Simulation summary

At the r2SCAN shifted to the HSE06 gap level, tetragonal Na$_{2}$Cm$_{2}$Ti$_{3}$O$_{10}$ (#139) shows a direct optical absorption onset E$_{onset}$ at 1 μm⁻¹ of 4.07 eV, a calculated offset of the absorption onset above the band gap of 0.55 eV, a direct optical absorption onset E$_{onset}$ at 10 μm⁻¹ of 4.79 eV, an α at 589 nm (direct transitions only) of 0.00 per μm and a η$_{max}$ of an ideal 0.5 μm thick solar cell (direct transitions only) of 0.2 %.